Computed values

r2SCAN+rVV10 with dielectric-dependent hybrid r2SCAN band edges predicts that tetragonal CuInS2(110)/cubic GaP(110) has a valence band discontinuity ΔEv (positive if higher in CuInS2) of 0.09 eV.
r2SCAN+rVV10 with HSE06 band edges gives cubic GeTe(111)/monoclinic SrGa4O7(110) a valence band discontinuity ΔEv (positive if higher in GeTe) of 3.94 eV and a conduction band discontinuity ΔEc (positive if higher in GeTe) of -0.16 eV.
r2SCAN+rVV10 with HSE06 band edges predicts that tetragonal BaSe3(100)/triclinic In4Sn3O12(001) has a valence band discontinuity ΔEv (positive if higher in BaSe3) of 2.41 eV and a conduction band discontinuity ΔEc (positive if higher in BaSe3) of 1.49 eV.
r2SCAN+rVV10 with HSE06 band edges gives tetragonal InGaAs2(001) [zincblende (100)]/tetragonal Ga2AsP(100) [zincblende (110)] a valence band discontinuity ΔEv (positive if higher in InGaAs2) of -0.04 eV and a conduction band discontinuity ΔEc (positive if higher in InGaAs2) of -1.24 eV.
r2SCAN+rVV10 with HSE06 band edges predicts that R-3 TiNb3O6(10-11) on I-42d CuGaSe2(110) has a valence band discontinuity ΔEv (positive if higher in TiNb3O6) of -0.336 eV and a conduction band discontinuity ΔEc (positive if higher in TiNb3O6) of -0.352 eV.
r2SCAN+rVV10 with dielectric-dependent hybrid r2SCAN band edges predicts that tetragonal AgInSe2(110)/tetragonal AlInAs2(112) [zincblende (110)], lattice match 2 (remark: not checked against measurements) has a valence band discontinuity ΔEv (positive if higher in AgInSe2) of -0.41 eV and a conduction band discontinuity ΔEc (positive if higher in AgInSe2) of -0.96 eV.
r2SCAN+rVV10 with HSE06 band edges predicts that F-43m BN(100) on Pm-3m BaZrO3(100) has a valence band discontinuity ΔEv (positive if higher in BN) of 1.57 eV and a conduction band discontinuity ΔEc (positive if higher in BN) of 2.68 eV.
r2SCAN+rVV10 with HSE06 band edges gives rhombohedral AgScO2(01-12)/trigonal MgI2(01-11), lattice match 3 a valence band discontinuity ΔEv (positive if higher in AgScO2) of -0.155 eV and a conduction band discontinuity ΔEc (positive if higher in AgScO2) of -0.772 eV.
r2SCAN+rVV10 with HSE06 band edges gives hexagonal LaSeF(10-10)/cubic CaSe(100) a valence band discontinuity ΔEv (positive if higher in LaSeF) of -0.0829 eV and a conduction band discontinuity ΔEc (positive if higher in LaSeF) of -0.481 eV.
r2SCAN+rVV10 with HSE06 band edges predicts that cubic SrTiO3(100)/trigonal Pr2O2S(01-11) (remark: 4f levels left out) has a valence band discontinuity ΔEv (positive if higher in SrTiO3) of -0.73 eV and a conduction band discontinuity ΔEc (positive if higher in SrTiO3) of -1.27 eV.
r2SCAN+rVV10 with dielectric-dependent hybrid r2SCAN band edges gives tetragonal Si3Ge(112) [diamond structure (110)]/tetragonal MgGeP2(110) (remark: not checked against measurements) a valence band discontinuity ΔEv (positive if higher in Si3Ge) of 1.13 eV and a conduction band discontinuity ΔEc (positive if higher in Si3Ge) of -0.34 eV.
r2SCAN+rVV10 with HSE06 band edges gives monoclinic V2O5(001)/rhombohedral GeSb2Te4(0001) a valence band discontinuity ΔEv (positive if higher in V2O5) of -2.68 eV.
r2SCAN+rVV10 with HSE06 band edges gives trigonal BaZnO2(10-10)/hexagonal BaTiSi3O9(0001) a valence band discontinuity ΔEv (positive if higher in BaZnO2) of 0.93 eV and a conduction band discontinuity ΔEc (positive if higher in BaZnO2) of -0.16 eV.
r2SCAN+rVV10 with HSE06 band edges gives tetragonal BaWO4(101)/SiO2(110) [I-42d] a valence band discontinuity ΔEv (positive if higher in BaWO4) of 1.70 eV and a conduction band discontinuity ΔEc (positive if higher in BaWO4) of 0.0865 eV.
r2SCAN+rVV10 with HSE06 band edges predicts that rhombohedral InSe(0001)/monoclinic Bi2In4S9(101) has a valence band discontinuity ΔEv (positive if higher in InSe) of -0.08 eV.
r2SCAN+rVV10 with HSE06 band edges predicts that P63/mmc GaS(0001) on P21/c NdCuS2(001) (remark: 4f levels left out) has a valence band discontinuity ΔEv (positive if higher in GaS) of -0.452 eV and a conduction band discontinuity ΔEc (positive if higher in GaS) of -0.245 eV.